[r2SCAN with HSE06 band edges] Ag4P2S7 in C2/c, Br atom occupying a S lattice site, site 8f at 0.0 0.37 0.6, in the growth that favours it most: formation energy at the VBM for charge state +1 = 0.28 eV, formation energy at the VBM for charge state -1 = 3.19 eV
[r2SCAN with HSE06 band edges] CsSbF4 (cesium tetrafluoroantimonate(III)) in Pbam, Sr atom occupying a Cs lattice site, site 4h at 0.14 0.76 0.5, in the growth that favours it most: formation energy at the VBM for charge state +1 = -1.87 eV, formation energy at the VBM for charge state 0 = 1.28 eV, formation energy at the VBM for charge state -1 = 6.67 eV
[r2SCAN with HSE06 band edges] 2H-CuYO2, Zr atom occupying an Y lattice site, in the growth that favours it most: formation energy at the VBM for charge state +1 = -0.29 eV, formation energy at the VBM for charge state 0 = 2.63 eV, formation energy at the VBM for charge state -1 = 5.24 eV
[r2SCAN with HSE06 band edges] CuLa3SiS7 in P63, P atom occupying a Si lattice site, in the growth that favours it most: formation energy at the VBM for charge state +1 = -1.53 eV, formation energy at the VBM for charge state -1 = 2.58 eV
[r2SCAN+rVV10 with HSE06 band edges] MgCdSe2 in P-4m2, interstitial H, in the growth that favours it most: formation energy at the VBM for charge state +1 = 0.46 eV, formation energy at the VBM for charge state 0 = 2.73 eV, formation energy at the VBM for charge state -1 = 3.88 eV
[r2SCAN with HSE06 band edges] Cd2GeSiP4 in I-4, Li atom occupying a Cd lattice site, site 2c at 0 0.5 0.25, in the growth that favours it most: formation energy at the VBM for charge state +1 = 1.66 eV, formation energy at the VBM for charge state 0 = 1.16 eV, formation energy at the VBM for charge state -1 = 1.19 eV
[r2SCAN with HSE06 band edges] CuY3O6 in P-1, F atom occupying an O lattice site, site 2i at 0.48 0.74 0.98, in equilibrium with the phases into which the crystal would decompose (remark: further charges may be stable): formation energy at the VBM for charge state +1 = -1.12 eV
[r2SCAN+rVV10 with HSE06 band edges] chalcopyrite AgInSe2 in I-42d, interstitial H, in the growth that favours it most: formation energy at the VBM for charge state +1 = 0.79 eV, formation energy at the VBM for charge state 0 = 1.71 eV, formation energy at the VBM for charge state -1 = 2.98 eV